r2SCAN run on ScPd6Au in P4/mmm, No. 123 finished: λ_dip (reflectance) = 650 nm, R_min at the reflectivity dip = 49 %
r2SCAN run on BaIr6Al12 in R-3m, No. 166 finished: λ_dip (reflectance) = 690 nm, R_min at the reflectivity dip = 32 %
r2SCAN run on NiAlGe in P4/nmm finished: λ_dip (reflectance) = 470 nm, R_min at the reflectivity dip = 39 %
r2SCAN run on Y2Cu3GaAl4 in P-4m2, No. 115 finished: λ_dip (reflectance) = 630 nm, R_min at the reflectivity dip = 45 %
r2SCAN run on BaSrCa2Ni in P4/mmm finished: λ_dip (reflectance) = 430 nm, R_min at the reflectivity dip = 52 %
r2SCAN run on Y2Al3Ge2 in C2/m finished: λ_dip (reflectance) = 740 nm, R_min at the reflectivity dip = 56 %
r2SCAN run on AgAu3Zn4 in R-3m, No. 166 finished: λ_dip (reflectance) = 490 nm, R_min at the reflectivity dip = 62 %
r2SCAN run on TiNiCuZn in F-43m, No. 216 finished: λ_dip (reflectance) = 420 nm, R_min at the reflectivity dip = 42 %
r2SCAN run on La6RhIr2Au in R3, No. 146 finished: λ_dip (reflectance) = 490 nm, R_min at the reflectivity dip = 41 %
r²SCAN+rVV10 run on SnTe2 in Pbca, No. 61 finished: λ_dip (reflectance) = 570 nm, R_min at the reflectivity dip = 39 %
r2SCAN run on TiFeRhSn in F-43m, No. 216 finished: λ_dip (reflectance) = 610 nm, R_min at the reflectivity dip = 45 %
r²SCAN+rVV10 run on CaZrSb in I4/mmm, No. 139 finished: λ_dip (reflectance) = 600 nm, R_min at the reflectivity dip = 33 %